DFT results

Q: What does HSE06 hybrid DFT give for Na2Cr3Cl8 (C2/m)?
A: The size of the largest magnetic moment inside any chromium atomic sphere is 3.46 μB.

Task: estimate the HSE06 hybrid DFT result for Ni2O(SO4) (I4_1/amd).
Answer: size of the largest magnetic moment inside any nickel atomic sphere 1.71 μB

Task: estimate the HSE06 hybrid DFT result for Ba2Sr2La2Cu6O13 (Fmm2).
Answer: size of the largest magnetic moment inside any copper atomic sphere 0.69 μB

Q: What does HSE06 hybrid DFT give for Cs2AgCeI6 (Fm-3m)?
A: The size of the largest magnetic moment inside any cerium atomic sphere is 1.01 μB.